{"compound": "Zn4Se3S", "space_group": "P-43m", "method": "DFT (PBE)", "enthalpy of mixing ΔH_mix from the F-43m end members ZnSe and ZnS [meV per atom]": 7.339}